First-principles data

Q: What does r2SCAN+U give for Mn2O3 (Imm2)?
A: The magnetization M is 1.60 μB/atom.

Task: estimate the DFT-r2SCAN result for EuTcH8 (C2/m).
Answer: computed bandgap 0.51 eV